Within r2SCAN+rVV10, C20H16CoN6O10 [P-1] is found to have a volume of the unit cell (Z = 1) of 489.7 Å³.
Within DFT (r2SCAN), Al6CdCa3O12 [R3m] is found to have a cell volume (hexagonal axes, Z = 3) of 1047 Å³.
Within hybrid DFT (HSE06), tungstia [Pnma] is found to have a volume of the unit cell of 220.0 Å³ and a number of formula units Z of 4.
Within DFT (PBEsol), ordered GeS0.5Se0.5 [R-3m] is found to have a unit cell volume (hexagonal axes, 12 atoms) of 242.6 Å³.
NbW2Ta [P2/m] was studied in DFT (r2SCAN), where its volume of the unit cell equals 67.20 Å³, its number of formula units Z equals 1 and its volume per atom equals 16.80 Å³.
Within DFT (r2SCAN), chalcopyrite AlGaAs2 [I-42d] is found to have a unit cell volume of 365.0 Å³ and a number of formula units Z of 4.
RhAl15Ge16O48 [P312] was studied in DFT (r2SCAN), where its unit cell volume (80 atoms) equals 938.4 Å³ and its volume per atom equals 11.73 Å³.
Within DFT (PBE), B20 PtAl [P213] is found to have a unit cell volume of 118.7 Å³ and a number of formula units Z of 4.
NiAs-type PtBi [P63/mmc] was studied in r2SCAN+rVV10, where its unit cell volume equals 91.00 Å³ and its number of formula units Z equals 2.
Within DFT (r2SCAN), GaNb3 [P42/n] is found to have a volume of the conventional unit cell of 562.9 Å³, a number of atoms in the cell of 32 and a volume per atom of 17.59 Å³.
SnPd8Sb2 [C2/m] was studied in DFT (r2SCAN), where its cell volume (22 atoms) equals 369.2 Å³.
Within DFT (r2SCAN), Mg4Ca3Si4 [Immm] is found to have a volume of the conventional unit cell (22 atoms) of 481.8 Å³.
Nb2Co2GeGa [Pmc21] was studied in DFT (r2SCAN), where its volume of the unit cell equals 168.4 Å³ and its number of formula units Z equals 2.
Within rigid-ion Morse (force field), BST 50/50 [Fm-3m] is found to have a cell volume (40 atoms) of 498.5 Å³ and a volume per atom of 12.46 Å³.
LaTeCl [P4/nmm] was studied in r2SCAN+D4, where its unit cell volume (6 atoms) equals 171.1 Å³.
Bi2Mg2Sr [P-3m1] was studied in PET-OMat-S (machine-learned potential), where its unit cell volume (Z = 1) equals 164.4 Å³.
Ni4ZrTi2Sb4 [I-42m] was studied in DFT (PBEsol), where its volume of the conventional unit cell (22 atoms) equals 407.9 Å³.
SnGe2SeS2 [Cm] was studied in MACE-MPA-0 (machine-learned potential), where its volume of the unit cell equals 280.1 Å³, its number of atoms in the cell equals 12 and its volume per atom equals 23.34 Å³.
Within DFT (r2SCAN), PdFeNb6 [Pm-3] is found to have a unit cell volume of 133.7 Å³ and a number of formula units Z of 1.
LiGe2N3 [Cmc21] was studied in PET-OMat-S (machine-learned potential), where its conventional cell volume (Z = 4) equals 273.2 Å³.
SrLiSb [P63/mmc] was studied in WC, where its cell volume V (6 atoms) equals 164.1 Å³.
ZnCo4Sc3 [R-3m] was studied in DFT (PBEsol), where its volume of the unit cell (hexagonal axes) equals 326.3 Å³ and its number of formula units Z equals 3.
WMoO6 [P4cc] was studied in DFT (r2SCAN), where its cell volume V (16 atoms) equals 216.8 Å³ and its volume per atom equals 13.55 Å³.
AlAuTi2 [I4/mmm] was studied in LAK, where its volume of the unit cell (Z = 2) equals 133.2 Å³.
ordered Al0.125Ga0.875P [P-6m2] was studied in PBE+D3(BJ), where its cell volume equals 376.4 Å³ and its number of atoms in the cell equals 16.
Within PBE+U, NbScGd2O7 [Imma] is found to have a cell volume V (Z = 4) of 583.9 Å³.
Cd6S5Se [C2/m] was studied in PET-MAD-S 1.6 (machine-learned potential), where its unit cell volume (Z = 2) equals 495.4 Å³.
Hg4Pt3Pd [P4/mmm] was studied in DFT (PBEsol), where its cell volume equals 136.7 Å³ and its number of atoms in the cell equals 8.
Bi2MgCaSr [Cmc21] was studied in r2SCAN+rVV10, where its unit cell volume equals 651.8 Å³, its number of formula units Z equals 4 and its volume per atom equals 32.59 Å³.
Zn3PbSTe3 [R3m] was studied in DFT (PBEsol), where its unit cell volume (hexagonal axes, 24 atoms) equals 692.7 Å³ and its volume per atom equals 28.86 Å³.
Be16Si15CAs16P16 [P1] was studied in r2SCANh, where its volume of the conventional unit cell (64 atoms) equals 1113 Å³.
NbHfN2 [P4/mmm] was studied in DFT (PBEsol), where its unit cell volume (4 atoms) equals 43.62 Å³.